Calculated properties

K₂MgSiS₄ in I4̄2m by AM05 -> directional harmonic mean hole mass ⟨1/mh*⟩⁻¹ 1.400 mₑ
lead zirconate (PbZrO₃) in R3̄ by GGA-PBEsol (remark: doubtful) -> directional harmonic mean hole mass ⟨1/mh*⟩⁻¹ 1.135 mₑ
zirconium tungstate (ZrW₂O₈) in C2/m by LDA (remark: doubtful) -> directional harmonic mean hole mass ⟨1/mh*⟩⁻¹ 2.863 mₑ
BaP₂O₄H₄ in Ccce, +1% [001] uniaxial strain by BLYP+D3(BJ) (remark: doubtful: it relaxed to a cell whose proportions differ from the given one's by over 8%) -> directional harmonic mean hole mass ⟨1/mh*⟩⁻¹ 1.361 mₑ, strain energy per atom 0.371 meV per atom, longitudinal stress in uniaxial tension (+) or compression (−) 0.577 GPa
K₂SBr₅Cl in I4mm by GGA-PBEsol (remark: doubtful) -> directional harmonic mean hole mass ⟨1/mh*⟩⁻¹ 0.916 mₑ
C20H19NO4 in P-1, -3.6% biaxial strain in the (010) plane, other dimensions held by rVV10 (remark: doubtful) -> directional harmonic mean hole mass ⟨1/mh*⟩⁻¹ 3.442 mₑ
CaMgAgAlS4 in I-4 by r2SCAN+D3(BJ) -> directional harmonic mean hole mass ⟨1/mh*⟩⁻¹ 1.837 mₑ, highest Γ-point phonon frequency of the simulation cell 434.3 cm-1, ΔH_mix relative to Mg₂AgAlS₄ (I4̄2m) and Ca₂AgAlS₄ (I4̄2m) -4.527 meV per atom
carbon dioxide (CO₂) in Pa3̄, -1.5% [110] uniaxial strain by rev-vdW-DF2 (remark: doubtful) -> directional harmonic mean hole mass ⟨1/mh*⟩⁻¹ 4.391 mₑ
Zr₃S₄Se₂, nanosheet by r²SCAN -> directional harmonic mean hole mass ⟨1/mh*⟩⁻¹ 0.218 mₑ
NaCaLuH₆ in P6̄, (112̄0) plane strained biaxially by +1.6% by optB86b-vdW (remark: doubtful) -> directional harmonic mean hole mass ⟨1/mh*⟩⁻¹ 1.320 mₑ
LiAgCuTaTe4 in P222 by r²SCAN (remark: doubtful) -> directional harmonic mean hole mass ⟨1/mh*⟩⁻¹ 0.608 mₑ
Li₄NI in P4/nmm by rev-vdW-DF2 -> directional harmonic mean hole mass ⟨1/mh*⟩⁻¹ 1.041 mₑ
Na₂SiSe₃ in Cmc2₁ by GGA-PBEsol -> directional harmonic mean hole mass ⟨1/mh*⟩⁻¹ 0.985 mₑ, Voigt–Reuss–Hill shear modulus 8.36 GPa, E_Hill 22.57 GPa, Poisson's ratio (Hill) 0.350, aggregate compressional wave velocity VP 3.401 km/s
tantalum dioxide (TaO₂) in I4₁/a, applied [110]–[001] shear of +3% by GGA-PBEsol -> directional harmonic mean hole mass ⟨1/mh*⟩⁻¹ 1.645 mₑ, strain energy per atom 3.078 meV per atom, tangential stress 2.844 GPa
Li₂CrInO₄ in C2/m by PBEsol+SOC -> directional harmonic mean hole mass ⟨1/mh*⟩⁻¹ 3.163 mₑ, largest single-site spin moment (m_max) 2.716 Bohr magnetons, largest magnitude of the atomic orbital moment μL 0.029 Bohr magnetons
SnPbMg₂Se₂Te₂ in P3m1, superlattice, 1/1 stacking by AM05 -> directional harmonic mean hole mass ⟨1/mh*⟩⁻¹ 0.504 mₑ
MgCd₃Hg₂Se₂Te₄ in P1 by GGA-PBEsol (remark: doubtful: it relaxed to a cell whose proportions differ from the given one's by over 8%) -> directional harmonic mean hole mass ⟨1/mh*⟩⁻¹ 0.092 mₑ, Voigt–Reuss–Hill shear modulus 14.01 GPa, E_Hill 37.95 GPa, highest Γ-point phonon frequency of the simulation cell 263.2 cm-1, ΔH_mix relative to Cd₂HgSeTe₂ (Cm) and Mg₂HgSeTe₂ (Cm) -2.791 meV per atom, Poisson's ratio (Hill) 0.354
BaSc₂S₄O₁₂ in P1̄, with the lattice vectors of BaSc₂Se₄O₁₂ by GGA-PBEsol -> directional harmonic mean hole mass ⟨1/mh*⟩⁻¹ 1.783 mₑ
Ti₂Ni₂GeSi in R3m by TM (remark: doubtful) -> directional harmonic mean hole mass ⟨1/mh*⟩⁻¹ 1.040 mₑ
MgHg₂SSe₂ in Cmc2₁ by LDA -> directional harmonic mean hole mass ⟨1/mh*⟩⁻¹ 0.175 mₑ
Rb₂Li₂SeTe in P4mm by GGA-PBEsol (remark: doubtful: two programs disagree under PBEsol) -> directional harmonic mean hole mass ⟨1/mh*⟩⁻¹ 0.798 mₑ
hafnium disulfide (HfS₂) in P3̄m1, with the lattice vectors of HfSe₂ by r2SCAN+D3(BJ) -> directional harmonic mean hole mass ⟨1/mh*⟩⁻¹ 0.985 mₑ
RhClI₂ in C2/m by SCAN+rVV10 -> directional harmonic mean hole mass ⟨1/mh*⟩⁻¹ 1.348 mₑ
SP₂O₆F₂ in P3̄ by rVV10 -> directional harmonic mean hole mass ⟨1/mh*⟩⁻¹ 5.215 mₑ, Voigt–Reuss–Hill shear modulus 25.87 GPa, E_Hill 61.14 GPa, elastic modulus C11 104.5 GPa, elastic modulus C12 16.75 GPa